Co3RuSi4 (R3) by PBE -> volume of the unit cell (hexagonal axes, Z = 3) 277.6 Å³
Li1 O4 Si1 Y1 (Pnma) by r2SCAN -> volume of the unit cell 334.9 Å³, number of formula units Z 4, volume per atom 11.96 Å³
C1 Ge1 O4 (F-43m) by PBE -> unit cell volume (24 atoms) 371.3 Å³
LiCoO2 (Pmma) by r2SCAN -> cell volume 127.2 Å³, number of atoms in the cell 16
Al1 Ru3 (Fm-3m) by AM05 -> cell volume (Z = 4) 216.9 Å³
Pb4 S1 Se3 (Pm-3m) by PBE -> unit cell volume (8 atoms) 235.2 Å³
F4 Mn1 Ni1 (P21/c) by r2SCAN+U -> volume of the conventional unit cell 145.6 Å³, number of formula units Z 2, volume per atom 12.13 Å³
Ga1 Si1 Ti6 (Pm-3) by SG4 -> volume of the conventional unit cell (8 atoms) 123.3 Å³